DFT results

RhAu2Ga8 (space group C2/m) was studied in r2SCAN, where its electric field gradient Vzz at Rh equals 2.27 ×10²¹ V/m² and its EFG asymmetry parameter η at the Rh site equals 0.54.